optB88-vdW predicts that chalcopyrite SnZnAs2 has a longitudinal elastic wave velocity of 4.21 km/s, a shear sound velocity of 2.38 km/s and a Debye characteristic temperature of 264 K. In the lab, SnZnAs2 (I-42d) shows a transverse speed of sound of 2.49 km/s and a Debye temperature of 271 K (chalcopyrite).